Q: What does DFT-r2SCAN give for Ba1 Nb7 O9 (space group P4/mmm, tetragonal)?
A: The electron–phonon coupling constant times mean square phonon energy (r2SCAN, including any spin–orbit correction) is 351 meV² and the ωln is 27.8 meV.